First-principles data

CaTiF6 (space group Fm-3m) was studied in a thermal average over PBEsol's bands (fitted to HSE06's, with spin-orbit coupling), where its m*h,cond (HSE06 bands) equals 5.984 m_e.

An O interstitial (Oᵢ) in Sc₃GaO₆ (space group R3̄) (in the growth limit that most favours this defect) was studied in r²SCAN with HSE06 band edges (remark: further charges may be stable), where its formation energy E_f of the defect with charge +1 for a Fermi level at the top of the valence band equals 1.61 eV, its formation energy E_f of the defect with charge 0 for a Fermi level at the top of the valence band equals 2.59 eV, its formation energy E_f of the defect with charge -1 for a Fermi level at the top of the valence band equals 5.67 eV and its formation energy E_f of the defect with charge -2 for a Fermi level at the top of the valence band equals 8.11 eV.

Ca₆Te₂Se₃ (space group C2/m) was studied in LDA, where its arithmetic mean of the Voigt and Reuss shear moduli equals 28.29 GPa, its isotropic Young's modulus in the Voigt–Reuss–Hill (VRH) scheme equals 69.64 GPa, its isotropic Poisson ratio (VRH) equals 0.231, its longitudinal wave velocity of the polycrystalline aggregate equals 4.566 km s⁻¹ and its polycrystalline shear wave velocity equals 2.701 km s⁻¹.

Within r²SCAN, TaV₅C₄ (space group C2/m) is found to have a mass of Cu taken up in step 1 relative to initial sample mass of 42.0 %.

Within r²SCAN, rhombohedral gadolinium oxyfluoride is found to have an abs(CQ) for O of 0.307 MHz, a highest O NQR frequency of 0.092 MHz, a Vzz(F) of 0.96 ×10²¹ V/m² and a F quadrupolar asymmetry parameter ηQ of 0.00.

La₂MgSiO₆ (space group R3̄) (at 300 kelvin) was studied in r²SCAN, where its lattice component of thermal conductivity (κl) equals 5.4 W m⁻¹ K⁻¹, its κL (isotopically pure) equals 5.4 W m⁻¹ K⁻¹, its lattice thermal conductivity of a polycrystal with 100 nm grains equals 4.6 W m⁻¹ K⁻¹, its phonon thermal diffusivity equals 1.9 mm²/s, its volumetric heat capacity at constant volume equals 2.79 MJ/(m³ K) and its heat-capacity-weighted anharmonic phonon linewidth as a percentage of frequency equals 2.2.

C₄H₉Cl₃Sn (space group P2₁/m) was studied in HSE06, where its theoretical min. direct gap equals 4.50 eV, its bandgap calculated with spin–orbit coupling (SOC) equals 4.51 eV and its theoretical minimum direct band gap with spin-orbit coupling equals 4.51 eV.

Within r²SCAN, antifluorite Mg2Ge (space group Fm-3m) is found to have a bulk elastic modulus of 56 GPa. As measured, it has a bulk modulus of 54.6 GPa (Voigt average from measured stiffnesses).